DFT results

| compound | space group | case | theory | remark | energy of the cheapest swap of two unlike atoms [eV] |
|---|---|---|---|---|---|
| Al1 Cu2 In1 Se4 | No. 82 | - | r2SCAN+rVV10 | - | 0.07 |
| As2 Ga2 Sr1 | No. 194 | elements: metals | DFT (r2SCAN) | - | 2.57 |
| O6 Rb1 Ta1 Te1 | No. 91 | elements: metals | DFT (r2SCAN) | - | 0.21 |
| SrAu3Al3 | Pmmn | - | DFT (r2SCAN) | - | 0.78 |
| SrThP2 | P63/mmc | - | DFT (r2SCAN) | - | 0.99 |
| Cd1 P1 Ra1 Se2 Sm1 | No. 63 | elements: metals | r2SCAN+rVV10 | - | 2.38 |
| As4 Si2 Sr3 | No. 15 | - | DFT (r2SCAN) | - | 2.22 |
| Al4 La1 Ni1 | No. 51 | - | DFT (r2SCAN) | - | 1.53 |
| BaGa2Te4 | P422 | - | r2SCAN+rVV10 | another defect is cheaper | 3.61 |
| Sr1 Zn2 | No. 74 | elements: metals | DFT (r2SCAN) | - | 3.03 |